First-principles data

formula & symmetry & case & theory & remark & result \\
\hline
Au$_{3}$Rb$_{8}$OBr$_{3}$ & #166 & - & r2SCAN+rVV10 & - & hull distance 69 meV atom⁻¹; cohesive energy per atom 2.76 eV per atom; theoretical density 4.10 g/cm^3; formation enthalpy with spin-orbit coupling -1.037 eV per atom \\
BiCrNbO6 & Cmm2 & - & r2SCAN+U & - & bulk modulus K 186 GPa \\
BiIn$_{5}$ & #65 & - & r²SCAN & - & D(E$_{F}$) with spin-orbit interaction 0.43 per eV per atom \\
Zn$_{0.629}$Hg$_{0.371}$Se & #216 & chemically disordered alloy & HSE & - & calculated E$_{g}$^SOC 1.19 eV; calculated band-gap bowing 0.80 eV \\
AlTa$_{4}$SiC$_{2}$ & #187 & - & r²SCAN & - & calculated E$_{g}$^SOC 0.00 eV \\
Sc$_{3}$YO$_{6}$ & #11 & scandium vacancy (VSc), 2e Wyckoff site, (x, y, z) = (0.45, 0.25, 0.33) & HSE & further charges may be stable & transition level (+/-) above E$_{v}$ 0.86 eV; transition level (+/-) below E$_{c}$ 3.41 eV; double acceptor level (-/2-) above E$_{v}$ 1.18 eV; double acceptor level (-/2-) below E$_{c}$ 3.09 eV; triple acceptor level (2-/3-) above E$_{v}$ 1.22 eV; triple acceptor level (2-/3-) below E$_{c}$ 3.05 eV \\
Ga$_{5}$AgSe$_{4}$S$_{4}$ & #111 & - & r²SCAN & - & Ga–S nearest-neighbor distance 2.30 Å; Ga–Se nearest-neighbor distance 2.37 Å; Ag–Se nearest-neighbor distance 2.63 Å \\
HfMnF$_{6}$ & #12 & - & r2SCAN+U+rVV10 & - & manganese site moment 4.22 Bohr magnetons \\
Rh$_{2}$B$_{3}$ & #194 & - & SCAN & - & ΔH$_{f}$ -0.17 eV per atom \\
Sn$_{3}$InBa$_{2}$ & #8 & - & r²SCAN & - & mean net atomic charge of Ba from Bader analysis 1.23 e; mean net atomic charge of In from Bader analysis -0.43 e; mean net atomic charge of Sn from Bader analysis -0.68 e \\
PuCaNaBr$_{6}$ & #163 & - & r2SCAN+rVV10 shifted to the HSE06 gap & - & photon energy hν at the 1 per micron onset of direct absorption 5.21 eV; calculated E$_{onset}$ − E$_{g}$ 1.74 eV; photon energy hν at the 10 per micron onset of direct absorption 5.83 eV; direct absorption coefficient at 589 nm 0.00 per μm; ideal solar cell efficiency η (thickness L = 0.5 μm, direct absorption) 0.2 % \\
LaSO$_{4}$Cl & #14 & - & r²SCAN & - & max. polar LO freq. 1273 cm^-1 \\
iron thiochromite & #12 & - & SevenNet-0 (machine-learned potential) & - & frequency of the lowest Γ-point optical mode (negative values denote imaginary frequencies) 89.57 cm^-1 \\
Al$_{3}$Co$_{2}$Nb & #123 & - & r²SCAN & - & Co–Al nearest-neighbor distance 2.44 Å; distance between nearest niobium atoms 2.85 Å \\
SnGe$_{2}$F$_{6}$ & #15 & holes & HSE06 + spin-orbit coupling & - & Seebeck coefficient at 600 K and a carrier concentration of 1e+18 cm⁻³ 726 μV/K; Seebeck coefficient at 600 K and a carrier concentration of 1e+19 cm⁻³ 527 μV/K; Seebeck coefficient at 600 K and a carrier concentration of 1e+20 cm⁻³ 330 μV/K; Seebeck coefficient at 600 K and a carrier concentration of 1e+21 cm⁻³ 135 μV/K \\
cadmium carbodiimide & #166 & cobalt-on-cadmium substitution (CoCd) & r2SCAN with HSE06 band edges & - & donor level (+/0) above E$_{v}$ 0.89 eV; donor level (+/0) below E$_{c}$ 2.74 eV; acceptor level (0/-) above E$_{v}$ 2.88 eV; acceptor level (0/-) below E$_{c}$ 0.75 eV \\